Computed values

crystal, symmetry, method, calculated bandgap [eV]
Ge4SiO4TeSe5, #20, r2SCAN, 2.20
C6H4Cl5NSTe2, #2, r²SCAN+rVV10, 1.26